1. Y2Ir2Cu (Immm): DFT (r2SCAN) ω_p 4.0 eV, ⟨v_F²⟩^(1/2) 0.45 ×10⁶ m/s, spin-summed Fermi-level DOS 0.57 per eV per atom, λ_ep 0.47, electron–phonon transport coupling constant λ_tr 0.49, phonon energy at which the cumulative transport electron-phonon coupling reaches half its total 10 meV